Crystal & Symmetry & System & Functional & Remark & Substitutional energy [eV] \\
\hline
Ba2Ti13O22 & Cmce & S substituting for O (site 5 of 7), 1 in 44 & r²SCAN+D3(BJ)-ATM & - & 4.36 \\
MgHg3Se4 & I-42m & In substituting for Hg (site 1 of 2), 1 in 12 & PBEsol & - & -0.35 \\
MgCN$_2$ & R$\bar{3}$m, No. 166 & Mn at the Mg position, 1 of 8 replaced & HSE06 & doubtful: it includes the strain energy of another functional's geometry & 1.43 \\
ZnCu$_2$GeTe$_4$ & I$\bar{4}$2m, No. 121 & Zr at the Zn position, 1 of 4 replaced & HSE06 & doubtful: it includes the strain energy of another functional's geometry & 0.27 \\
AlZr$_2$Sc & P4/mmm, No. 123 & Hf at the Zr position, 1 of 16 replaced & r2SCAN & doubtful: it includes the strain energy of another functional's geometry & 0.16 \\
1T-PtSe$_2$ & - & Li at the Pt position, 1 of 9 replaced & HSE06 & doubtful: it includes the strain energy of another functional's geometry & 1.25 \\
Pt$_2$SrB & P3$_2$12, No. 153 & N at the B position, 1 of 9 replaced & r²SCAN+SOC & doubtful: it includes the strain energy of another functional's geometry & 1.58 \\
SnHgAg$_2$S$_3$Se & Cm, No. 8 & O at the S position (site 1 of 2), 1 of 12 replaced & SevenNet-0 (machine-learned potential) & - & -0.60 \\
RhSi$_3$As$_2$ & P1, No. 1 & Ru at the Rh position (site 1 of 2), 1 of 6 replaced & PBEsol & - & 1.09 \\
AgNCO & P2$_1$/m, No. 11 & In at the Ag position, 1 of 8 replaced & rVV10 & - & -0.58 \\
Ga$_2$ZnO$_4$ spinel & - & Re at the Zn position, 1 of 4 replaced & HSE06 & doubtful: it includes the strain energy of another functional's geometry & 7.32 \\
Mo$_2$MgO$_5$ & Cmcm, No. 63 & S at the O position (next to 1 Mg and 3 Mo), 1 of 30 replaced & r²SCAN+D3(BJ)-ATM & doubtful: the cells may differ in a second way, such as a distortion that only some of them made, so their differences needn't come from the stated change & 2.01 \\
Al$_5$Sc$_4$Ba & P4/mmm, No. 123 & Ga at the Al position (site 3 of 3), 1 of 20 replaced & HSE06 & - & -0.22 \\
AlIn$_5$Sb$_6$ & P3m1, No. 156 & As at the Sb position (site 4 of 6), 1 of 18 replaced & LDA & doubtful: it includes the strain energy of another functional's geometry & -0.07 \\
MnLiO$_4$ & Cmcm, No. 63 & Na at the Li position, 1 of 8 replaced & HSE06 & - & 0.19 \\
paratellurite (TeO$_2$) & - & Sc at the Te position, 1 of 16 replaced & HSE06 & doubtful: it includes the strain energy of another functional's geometry & -4.58 \\